First-principles data

GaMg2PN4 (#31), p-type transport; HSE06+SOC; peak thermoelectric power factor per relaxation time at 300 K: 16 ×10¹⁰ W/(m K² s); peak thermoelectric power factor per relaxation time at 600 K: 28 ×10¹⁰ W/(m K² s); peak thermoelectric power factor per relaxation time at 900 K: 36 ×10¹⁰ W/(m K² s)
CuSBr (#164); r2SCAN+rVV10; Drude plasma frequency: 2.16 eV; Fermi-surface rms average of vF: 3.44 ×10⁵ m/s; ρ·λ: 37.8 ×10⁻¹⁶ Ω m²; plasma frequency along the direction where it is lowest: 1.44 eV; highest plasma frequency ωp in any direction: 2.44 eV; ρλ along the most favorable axis: 30.8 ×10⁻¹⁶ Ω m²